Computed values

Compound; Space group; Functional; Remark; Energetic preference for ferromagnetism over the lowest-lying alternative ordering [meV per magnetic atom]
Mg7NiMn6O14; R-3; r2SCAN+U; -; -32
Al6O12Tc; No. 148; HSE; the magnetic order is undecided; 0.0
Ti6NbV7S26; P-3; r²SCAN; the magnetic order is undecided; 0.0